Ba6F3NP2 (C2/m) by r2SCAN+rVV10 -> field gradient Vzz (P) 2.69 ×10²¹ V/m², field gradient's asymmetry (P) 0.04, field gradient Vzz (N) -0.46 ×10²¹ V/m², field gradient's asymmetry (N) 0.04, quadrupole coupling size (N) 0.226 MHz, highest NQR line (N) 0.172 MHz